| Crystal | Space group | Method | Remark | Result |
|---|---|---|---|---|
| Ga2Sc3AlN4P2 | Cm | PET-OMAD-S (machine-learned potential) | - | cell volume (24 atoms) 372.3 Å³ |
| BiPSSr₄ | I4mm, tetragonal | SCAN+rVV10 | - | cell volume (14 atoms) 489.3 Å³ |
| GaInLi₂S₃Se | P1, triclinic | DFT (LDA) | - | unit-cell volume 169.6 Å³; number of atoms in the cell 8; volume per atom 21.20 Å³ |
| Al₄Cu₂Ru | Cmmm, orthorhombic | hybrid DFT (HSE06) | - | conventional cell volume (14 atoms) 201.3 Å³ |
| HfMoO₅ | I4mm, tetragonal | optB88-vdW | - | unit cell volume 272.0 Å³; number of atoms in the cell 14 |
| LaTiO3 | Imma | DFT (r2SCAN) | - | unit-cell volume 247.2 Å³; number of formula units Z 4 |
| Hf₃P₄Ti | P3m1, trigonal | DFT-PBEsol | - | cell volume (8 atoms) 135.2 Å³; volume per atom 16.90 Å³ |
| Cu₅GaO₄ | R-3m, rhombohedral | DFT (r2SCAN) | - | unit cell volume (hexagonal axes, 240 atoms) 2801 Å³ |
| N₈Y₅Zr₃ | R-3m, rhombohedral | DFT (r2SCAN) | - | conventional cell volume (hexagonal axes) 647.0 Å³; number of atoms in the cell 48 |
| NbO₆ScSr₂ | Fm-3m, cubic | hybrid DFT (HSE06) | - | conventional cell volume (Z = 4) 528.3 Å³ |
| Br₃H₂ | Fdd2, orthorhombic | rVV10 | - | conventional cell volume (Z = 8) 925.8 Å³; volume per atom 23.14 Å³ |
| Li₈O₁₆SSe₃ | P2, monoclinic | DFT (LDA) | - | volume of the conventional unit cell 310.6 Å³; number of formula units Z 1; volume per atom 11.09 Å³ |
| Au₃Co₃Ru₂ | P4mm, tetragonal | MACE-MPA-0 (machine-learned potential) | - | cell volume (Z = 1) 116.4 Å³ |
| FeNi₅ | P4/mmm, tetragonal | EAM (force field) | - | conventional cell volume 66.10 Å³; number of atoms in the cell 6 |
| Ba2GaAl | R3m | PET-OMAD-S (machine-learned potential) | - | volume of the unit cell (hexagonal axes) 456.8 Å³; number of atoms in the cell 12 |
| InMg₄NbO₈ | F-43m, cubic | PET-MAD-S 1.6 (machine-learned potential) | - | conventional cell volume (Z = 4) 638.8 Å³ |
| Ir₂Mo | Cmcm, orthorhombic | optB88-vdW | - | volume of the conventional unit cell 178.9 Å³; number of atoms in the cell 12; volume per atom 14.91 Å³ |
| Cu₈Lu₇Pt₁₆Si | P4/mmm, tetragonal | DFT (r2SCAN) | - | cell volume (32 atoms) 504.3 Å³ |
| PbSe₆Sr₅ | P-31m, trigonal | DFT (LDA) | - | cell volume (Z = 1) 351.7 Å³ |
| CoMnNiRu | Pmmm, orthorhombic | MACE-MPA-0 (machine-learned potential) | - | volume of the unit cell (4 atoms) 48.23 Å³ |
| ILa₂P | P6₃/mmc, hexagonal | r2SCAN+rVV10 | - | volume of the conventional unit cell (8 atoms) 247.1 Å³; volume per atom 30.89 Å³ |
| AgGaK₄S₄ | I222, orthorhombic | DFT (r2SCAN) | - | unit cell volume (20 atoms) 550.8 Å³ |
| H₆O₂SSi₂ | Cmcm, orthorhombic | HSE06+D3 | doubtful: two programs disagree under rVV10 | cell volume V 609.4 Å³; number of formula units Z 4 |
| Sr2LuInTe4 | P2/m | PET-MAD-S 1.6 (machine-learned potential) | - | volume of the conventional unit cell (Z = 1) 275.2 Å³ |
| CdCl2-type Cl₂Co | R-3m, rhombohedral | r2SCAN+rVV10 | - | unit cell volume (hexagonal axes) 183.2 Å³; number of atoms in the cell 9; volume per atom 20.36 Å³ |
| CsPo | P-62m | r2SCAN+rVV10 | - | volume of the conventional unit cell (12 atoms) 665.9 Å³; volume per atom 55.49 Å³ |
| half-Heusler PtSnTi | F-43m, cubic | DFT (r2SCAN) | - | unit-cell volume 237.1 Å³; number of formula units Z 4; volume per atom 19.76 Å³ |
| Cu₂GeSTe₂ | Cm, monoclinic | DFT-PBEsol | - | cell volume V 278.5 Å³; number of formula units Z 2 |
| ScGe2TaO6 | Fm-3m | AM05 | - | volume of the conventional unit cell (40 atoms) 509.0 Å³; volume per atom 12.73 Å³ |
| AgBaBiCa | F-43m, cubic | DFT (r2SCAN) | - | volume of the unit cell 522.9 Å³; number of formula units Z 4 |
| InSnTe | R-3m, rhombohedral | r2SCAN+D3(BJ) | - | cell volume (hexagonal axes, 18 atoms) 647.9 Å³ |
| Zn2ScSn | P4/mmm | PET-OMat-S (machine-learned potential) | - | conventional cell volume (4 atoms) 75.02 Å³ |